copper aluminum oxide (CuAlO₂) [R3m]; LDA; unit-cell volume (hexagonal axes, 12 atoms): 127.8 Å³
KSnP [P63mc]; r2SCAN; unit-cell volume (6 atoms): 177.6 Å³; volume per atom: 29.59 Å³
Ag2InBi3 [Amm2]; r2SCAN; unit-cell volume (12 atoms): 319.9 Å³
CdGeN2 [Pna21]; r2SCAN; unit-cell volume (16 atoms): 210.6 Å³
Li15Mn7SbO24 [C2]; r2SCAN+U; unit-cell volume (94 atoms): 805.6 Å³
Ga4Bi3As [R3m]; r2SCAN+rVV10; unit-cell volume (hexagonal axes, 24 atoms): 700.6 Å³; volume per atom: 29.19 Å³
SiGe₂C [P3m1]; rev-vdW-DF2; unit-cell volume (Z = 1): 66.57 Å³
Pt₃Te₂ [R32]; r2SCAN; unit-cell volume (hexagonal axes, Z = 3): 319.2 Å³
PdAg₆Au₂In₃ [P3m1]; PBEsol; unit-cell volume: 212.9 Å³; number of formula units Z: 1
NiReS₄ [Cmmm]; PBEsol; unit-cell volume (Z = 2): 199.2 Å³; volume per atom: 16.60 Å³
K₃Mn₂Br₂Cl₅ [I4/mmm]; r2SCAN+U+rVV10; unit-cell volume (Z = 2): 653.5 Å³
Sr2Si5N8 [Pmn21]; r2SCAN0; unit-cell volume: 358.8 Å³; number of atoms in the cell: 30
Au3SbBi2 [Cmcm]; r2SCAN; unit-cell volume: 598.4 Å³; number of atoms in the cell: 24
HfInSeS [R3m]; BEEF-vdW; unit-cell volume (hexagonal axes, Z = 3): 309.2 Å³
SrSbS2Cl [C2/m]; r2SCAN; unit-cell volume: 584.0 Å³; number of formula units Z: 4; volume per atom: 29.20 Å³
bismuth selenide (Bi₂Se₃) [P4̄2₁c]; r2SCAN; unit-cell volume (20 atoms): 674.6 Å³
In₇Ga₂₄AlO₄₈ [Cm]; B3LYP; unit-cell volume (160 atoms): 1920 Å³
Ga₇N₂P₃As₂ [Cm]; LDA; unit-cell volume: 490.5 Å³; number of formula units Z: 2
Fe₆AlGe [R3̄m]; r2SCAN; unit-cell volume (hexagonal axes): 288.0 Å³; number of atoms in the cell: 24
Mo₂SSe₂Te [P3m1]; LDA; unit-cell volume: 117.5 Å³; number of atoms in the cell: 6
ReNi2 [Immm]; r2SCAN; unit-cell volume: 70.62 Å³; number of formula units Z: 2
Cu₃Co₂Ni [P4/mmm]; EAM (force field); unit-cell volume (6 atoms): 68.38 Å³
Sr₂MgP₂ [Cmc2₁]; LAK; unit-cell volume: 544.0 Å³; number of atoms in the cell: 20
CoNiSi₄ [R3̄m]; LDA; unit-cell volume (hexagonal axes): 222.7 Å³; number of formula units Z: 3